Simulation summary

Formula	Symmetry	Case	Theory	Softest optical mode frequency at q = 0 (negative if unstable) [cm^-1]
AsSeBr	P63mc	-	PBEsol+D3	29.39
LiBaSb	P-6m2	cell parameters taken from LiBaAs	rev-vdW-DF2	106.0
HfTi2InB	P4/mmm	-	DFT-PBEsol	108.5
2H-CrS2	P63/mmc	+5.4% shear strain between [11-20] and [0001]	rVV10	15.77
Zr₃Sc₃Ru₂Pd₄	I4/mmm	-	hybrid DFT (HSE06)	57.56
CrB-type ZrAl	-	-	DFT (LDA)	128.1
SOCl₂	P2₁/m	at a pressure of 2 GPa	rVV10	58.86
Mo5WRu4	P4/mmm	-	PET-OMat-S (machine-learned potential)	-53.41
LaLu₂Cu	P4mm	-	hybrid DFT (HSE06)	59.79
HgSnGePAs	Pm	-	DFT-PBEsol	32.47
Ag₅Cu₃	P4/mmm	+1.5% uniaxial strain parallel to [110]	EAM (force field)	51.90
TiCo₂Ga	Fm-3m	biaxially strained by +1.5% in the (001) plane	DFT (r2SCAN)	214.6
TaPd	Pmma	-	hybrid DFT (HSE06)	-32.94
NaAg₃ZrSe₄	P-43m	-	MACE-MPA-0+D3(BJ) (machine-learned potential)	17.68
Sc2SeTe	R-3m	-	SOGGA	125.6
MnAl	Pm-3m	biaxially strained by +0.8% in the (110) plane	optPBE-vdW	311.8